First-principles data

Calculations on rhombohedral indium(III) hydroxide (R3c) with r²SCAN+rVV10 yield a mass per unit volume of 4.34 g cm⁻³, a formation energy with respect to competing phases of 43 meV per atom and a cohesive energy per atom of 3.97 eV/atom. Experiment gives In(OH)3 (cubic, Im-3) a density of 4.4 g/cm³ (298 K).
Calculations on trigonal Na2UF6 (P-3) with r²SCAN+U yield a mass per unit volume of 5.70 g cm⁻³. As measured, Na2UF6 (α, cubic fluorite, Fm-3m) has a density of 5.08 g/cm³ (X-ray diffraction).
With r²SCAN+U, we obtain for monoclinic MnTcI2Br4 (C2) a mass per unit volume of 4.50 g cm⁻³ and a formation energy with respect to competing phases of 11 meV per atom.
Calculations on orthorhombic RbSb (P2_12_12_1) with r²SCAN+rVV10 yield a mass per unit volume of 4.11 g cm⁻³ and a cohesive energy per atom of 2.38 eV/atom. Experimentally, it has a density of 4.08 g/cm³ (X-ray).
Calculations on hexagonal ThZnGa (P-6m2) with r²SCAN yield a mass per unit volume of 9.16 g cm⁻³, a formation energy with respect to competing phases of 11 meV per atom, a cohesive energy per atom of 3.96 eV/atom and a Fermi-level density of states of 0.75 per eV per atom.
Calculations on α-strontium monouranate with r²SCAN yield a mass per unit volume of 7.86 g cm⁻³, a formation energy with respect to competing phases of -64 meV per atom and a cohesive energy per atom of 6.55 eV/atom.
Calculations on KCuPdF6 (Pmmm) with r²SCAN yield a mass per unit volume of 4.17 g cm⁻³, a formation energy with respect to competing phases of 48 meV per atom, a cohesive energy per atom of 3.53 eV/atom and a Fermi-level density of states of 0.12 per eV per atom.
Calculations on rhombohedral TlPrTe2 (R-3m) with r²SCAN+rVV10 yield a mass per unit volume of 6.82 g cm⁻³ and a formation energy with respect to competing phases of -25 meV per atom. As measured, it has a density of 6.76 g/cm³ (α-NaFeO2 type, X-ray density).
With r²SCAN, we obtain for hexagonal CaNiZn (P6_3/mmc) a mass per unit volume of 4.66 g cm⁻³, a cohesive energy per atom of 2.91 eV/atom and a Fermi-level density of states of 0.50 per eV per atom.
Calculations on rhombohedral Sn4Sb3 (R-3m) with r²SCAN+rVV10 yield a mass per unit volume of 6.87 g cm⁻³, a formation energy with respect to competing phases of 6 meV per atom, a cohesive energy per atom of 3.19 eV/atom and a Fermi-level density of states of 0.31 per eV per atom.
With r²SCAN+rVV10, we obtain for rhombohedral PbBiReO7 (R-3) a mass per unit volume of 7.21 g cm⁻³ and a cohesive energy per atom of 4.78 eV/atom.
With r²SCAN, we obtain for orthorhombic MgIrGe (Pnma) a mass per unit volume of 9.81 g cm⁻³, a cohesive energy per atom of 4.77 eV/atom and a Fermi-level density of states of 0.36 per eV per atom.
With r²SCAN, we obtain for LaBe2H7 (Pc) a mass per unit volume of 3.01 g cm⁻³, a formation energy with respect to competing phases of 14 meV per atom and a cohesive energy per atom of 3.11 eV/atom.
With PBE, we obtain for tetragonal HfTa2Rh4Al (P4/mmm) a mass per unit volume of 12.92 g cm⁻³, a formation energy with respect to competing phases of -1 meV per atom, a cohesive energy per atom of 6.87 eV/atom and a Fermi-level density of states of 0.43 per eV per atom.
With r²SCAN, we obtain for tetragonal Yb3SiO5 (I4/mcm) a mass per unit volume of 9.40 g cm⁻³, a formation energy with respect to competing phases of 151 meV per atom, a cohesive energy per atom of 5.90 eV/atom and a Fermi-level density of states of 0.07 per eV per atom.
Calculations on cubic MgAu2Ga (Fm-3m) with PBE yield a mass per unit volume of 11.45 g cm⁻³, a formation energy with respect to competing phases of 45 meV per atom, a cohesive energy per atom of 2.94 eV/atom and a Fermi-level density of states of 0.30 per eV per atom.
Calculations on tetragonal Th2Ni3P4 (P-4m2) with r²SCAN yield a mass per unit volume of 8.68 g cm⁻³, a formation energy with respect to competing phases of 48 meV per atom, a cohesive energy per atom of 5.48 eV/atom and a Fermi-level density of states of 0.28 per eV per atom.
Calculations on orthorhombic Mn2F5 (Cmcm) with r²SCAN+U yield a mass per unit volume of 3.29 g cm⁻³ and a formation energy with respect to competing phases of 10 meV per atom. As measured, Mn2F5 (phase not stated) has a density of 3.86 g/cm³ (powder, directly measured, not X-ray).
With r²SCAN+U, we obtain for monoclinic CoFe4GaO8 (P2/m) a mass per unit volume of 5.31 g cm⁻³ and a formation energy with respect to competing phases of 21 meV per atom.
With r²SCAN+rVV10, we obtain for HgNiS2 (C2/m) a mass per unit volume of 6.96 g cm⁻³, a formation energy with respect to competing phases of 50 meV per atom and a cohesive energy per atom of 3.28 eV/atom.
Calculations on triclinic CaNbVO6 (P1) with r²SCAN+rVV10 yield a mass per unit volume of 4.03 g cm⁻³, a formation energy with respect to competing phases of 27 meV per atom and a cohesive energy per atom of 6.43 eV/atom.
Calculations on cubic double perovskite Ba2MgOsO6 with r²SCAN yield a mass per unit volume of 7.38 g cm⁻³, a formation energy with respect to competing phases of -48 meV per atom, a cohesive energy per atom of 5.56 eV/atom and a Fermi-level density of states of 0.47 per eV per atom.
With r²SCAN, we obtain for tetragonal NpPd2As2 (I4/mmm) a mass per unit volume of 10.55 g cm⁻³, a formation energy with respect to competing phases of 69 meV per atom, a cohesive energy per atom of 4.42 eV/atom and a Fermi-level density of states of 0.30 per eV per atom.
Calculations on Sr2Eu2Sb2O (I4/mmm) with r²SCAN+rVV10 yield a mass per unit volume of 6.02 g cm⁻³, a formation energy with respect to competing phases of -22 meV per atom, a cohesive energy per atom of 4.31 eV/atom and a Fermi-level density of states of 0.07 per eV per atom.